Calculated properties

monoclinic Au1 Br3 Cl1 K1 Rb1 [#6]
functional: optB88-vdW
unit cell volume (7 atoms): 236.1 Å³
volume per atom: 33.73 Å³

trigonal Ca24 Mo1 O36 Ru5 [#147]
functional: r2SCAN meta-GGA
unit cell volume: 840.2 Å³
number of formula units Z: 1

rhombohedral As3 In7 P4 [#160]
functional: DFT (PBEsol)
unit cell volume (hexagonal axes): 1117 Å³
number of atoms in the cell: 42
volume per atom: 26.59 Å³

B1 indium phosphide
functional: PBEsol+D3
unit cell volume: 158.8 Å³
number of formula units Z: 4
volume per atom: 19.85 Å³

orthorhombic Ag1 Si3 Sr1 [#42]
functional: HISS
conventional cell volume (20 atoms): 392.0 Å³

tetragonal Al2 Mo1 [#123]
functional: DFT (PBEsol)
unit cell volume: 56.11 Å³
number of atoms in the cell: 3
volume per atom: 18.70 Å³

RbNaCuBr4 [P-1]
functional: r²SCAN+rVV10
cell volume (Z = 2): 416.4 Å³
volume per atom: 29.74 Å³

tetragonal N1 Zr2 [#136]
functional: rev-vdW-DF2
conventional cell volume: 96.06 Å³
number of atoms in the cell: 6
volume per atom: 16.01 Å³

monoclinic Ce1 Cs1 N4 Re1 [#11]
functional: r2SCAN meta-GGA
unit-cell volume: 291.9 Å³
number of formula units Z: 2
volume per atom: 20.85 Å³

hexagonal-diamond Ge [P63/mmc]
functional: PET-MAD-S 1.6 (machine-learned potential)
volume of the conventional unit cell: 92.13 Å³
number of atoms in the cell: 4
volume per atom: 23.03 Å³

trigonal Cd2 S1 Se1 [#156]
functional: MACE-MPA-0 (machine-learned potential)
volume of the conventional unit cell: 113.0 Å³
number of formula units Z: 1

TiIn2Sn [Pbam]
functional: r2SCAN meta-GGA
cell volume: 1080 Å³
number of formula units Z: 12